Task: estimate the r²SCAN+rVV10 result for a film of BN(110) (F-43m) on WSe2(0001) (P6_3/mmc).
Answer: work of separation 0.33 J/m², shortest distance across the interface 3.26 angstrom and interfacial dipole shift -0.05 eV

Q: What does r²SCAN+rVV10 give for a film of PrHg(111) (Pm-3m) on SrCaSi(001) (Pnma) (remark: this method failed a lab check: work of separation)?
A: The work of separation is 1.23 J/m².

Task: estimate the r²SCAN+rVV10 result for Pnnm PtGe2(101) on P63/mmc Mg(0001), fit 3.
Answer: work of separation 2.03 J/m², shortest distance across the interface 2.59 angstrom and work function difference (film minus the substrate) 0.628 eV

Q: What does r²SCAN+rVV10 give for a film of Ta(110) on LaScO3(001) (remark: this method failed a lab check: a work of adhesion's change between two substrates)?
A: The work of separation is 2.31 J/m², the adhesion work (no more than twice the surface energy of the metal) is 2.31 J/m² and the wetting angle is 101 degrees.

Task: estimate the r²SCAN+rVV10 result for a film of MoO2(010) (P2_1/c) on K2Te(111) (Fm-3m) (remark: this method failed a lab check: work of separation).
Answer: work of separation 0.640 J/m²

Q: What does r²SCAN+rVV10 give for a film of BaZrN2(001) (P4/nmm) on NaBr(100) (Fm-3m), fit 2?
A: The work of separation is 0.294 J/m², the shortest distance across the interface is 2.49 angstrom and the interfacial dipole shift is -0.608 eV.

Q: What does r²SCAN+rVV10 give for a film of HoTe(100) (Fm-3m) on Ru(0001) (P6_3/mmc)?
A: The work of separation is 2.58 J/m², the shortest distance across the interface is 2.62 angstrom and the work function difference (film minus the substrate) is -1.91 eV.

Task: estimate the r²SCAN+rVV10 result for Fm-3m SrCl2(111) on R-3 ScCl3(0001).
Answer: work of separation 0.135 J/m², shortest distance across the interface 3.38 angstrom and interfacial dipole shift -0.0162 eV

Task: estimate the r²SCAN+rVV10 result for a film of Sc(0001) on Ru-terminated RuSi(111) (remark: this method failed its lab check).
Answer: work of separation 4.52 J/m², adhesion work (no more than twice the surface energy of the metal) 3.00 J/m² and wetting angle 0 degrees

Task: estimate the r²SCAN+rVV10 result for a film of YNiSb(110) (F-43m) on CaSO4(100) (Cmcm).
Answer: work of separation 0.985 J/m², shortest distance across the interface 2.30 angstrom and interfacial dipole shift 0.158 eV

Q: What does r²SCAN+rVV10 give for R3m CsGeI3(11-20) on P-4m2 InGaSb2(001) [zincblende (100)]?
A: The work of separation is 0.19 J/m², the shortest distance across the interface is 2.90 angstrom and the interfacial dipole shift is -0.39 eV.

Task: estimate the r²SCAN+rVV10 result for Pnma Ru2Si(010) on Pm-3m NdHg(110).
Answer: work of separation 3.13 J/m², shortest distance across the interface 2.61 angstrom and work function difference (film minus the substrate) 1.37 eV

Q: What does r²SCAN+rVV10 give for a film of Cs2SnCl6(111) (Fm-3m) on MoTe2(0001) (P6_3/mmc)?
A: The work of separation is 0.276 J/m², the shortest distance across the interface is 3.95 angstrom and the interfacial dipole shift is -0.268 eV.

Q: What does r²SCAN+rVV10 give for a film of Pt2Si(101) (I4/mmm) on Ru(0001) (P6_3/mmc), fit 2?
A: The work of separation is 3.50 J/m², the shortest distance across the interface is 2.52 angstrom and the work function difference (film minus the substrate) is -0.0964 eV.

Task: estimate the r²SCAN+rVV10 result for Fm-3m NdSb(100) on P4/mmm TiAl(110).
Answer: work of separation 1.53 J/m², shortest distance across the interface 2.74 angstrom and work function difference (film minus the substrate) -0.23 eV

Q: What does r²SCAN+rVV10 give for a film of SrAg5(0001) (P6/mmm) on TiSi(110) (Pnma)?
A: The work of separation is 1.82 J/m², the shortest distance across the interface is 2.44 angstrom and the work function difference (film minus the substrate) is 0.00776 eV.